- GaAu2Li2Ge (space group P-6m2): r²SCAN ε_2 at 0.5 eV excluding the intraband (Drude) term 31, ε_2 at 0.75 eV excluding the intraband (Drude) term 26, ε_2 at 1 eV excluding the intraband (Drude) term 42, ε_2 at 1.25 eV excluding the intraband (Drude) term 27, ε_2 at 1.5 eV excluding the intraband (Drude) term 19, ε_2 at 2 eV excluding the intraband (Drude) term 18
- Cs3Sc2PuTe6 (space group C2/m): r²SCAN+rVV10 shifted to the HSE06 gap calculated absorption onset relative to the band gap 0.34 eV, threshold energy for direct absorption of 10 per micrometer 2.59 eV, linear absorption coefficient (direct transitions, 589 nm) 2.0 per μm, ideal solar cell efficiency for a 0.5 μm thick absorber with direct absorption only 16.8 %
- CaLi2OSe (space group P4/mmm): HSE12s atomic volume 15.3 Å^3/atom
- tin silicon oxide glass (Si/(Sn+Si) = 0.26): r²SCAN (remark: a learned potential made the glass) static dielectric constant 11.859
- PtPd2Nb (space group I4/mmm): r²SCAN calculated energy gap 0.00 eV
- PtNiCo4 (space group P6/mmm): r²SCAN magnetization M 1.52 μB/atom
- Au4YCa3 (space group Im-3m): r²SCAN Ca 3d contribution to N(E_F) in states per eV per Ca atom 0.51, Y 4d contribution to N(E_F) in states per eV per Y atom 1.15, Au 5d contribution to N(E_F) in states per eV per Au atom 0.065
- Sc2OCl2 (space group C2/m): HSE06 calculated energy gap 0.59 eV
- pirquitasite (SnZnAg2S4) (space group I-4), Ag on the Zn site (AgZn): r²SCAN with HSE06 band edges (remark: further charges may be stable) (−/0) defect level above the top of the valence band 0.68 eV, (−/0) defect level below the bottom of the conduction band 0.95 eV
- Ba4As2IBr (space group P2/m): HSE06 calculated minimum direct band gap 1.73 eV, calculated SOC-corrected band gap 1.69 eV, calculated spin-orbit-corrected direct band-gap energy 1.69 eV
- Ir4Fe3 (space group I4/mmm): r²SCAN atomic volume 13.4 Å^3/atom
- FeCeI6 (space group P-31m): r²SCAN+U+rVV10 calculated energy gap 0.75 eV
- Pm-3m KZnF3(100) on Fm-3m Cs2TeBr6(100): r²SCAN+rVV10 with HSE06 band edges valence band offset of KZnF3 with respect to Cs2TeBr6 -2.99 eV, conduction band offset of KZnF3 with respect to Cs2TeBr6 0.95 eV
- Zn7Cd (space group Fm-3m): MACE-MPA-0 (machine-learned potential) (remark: without LO-TO splitting) highest Γ-point phonon frequency 161 1/cm
- Zn2SnSiN4 (space group Pna21): r²SCAN+rVV10 magnetization M 0.00 μB/atom
- Na2RbKSe2 (space group P4mm): rSCAN (remark: doubtful: it includes the strain energy of another functional's geometry) formation energy per atom -1.27 eV per atom